First-principles data

Q: What does DFT (PBEsol) give for MgGeN₂ (#160)?
A: The cell volume V (hexagonal axes) is 143.7 Å³ and the number of atoms in the cell is 12.

Q: What does r2SCAN meta-GGA give for NbRuRhPt (Pmmm)?
A: The unit cell volume is 59.18 Å³, the number of formula units Z is 1 and the volume per atom is 14.79 Å³.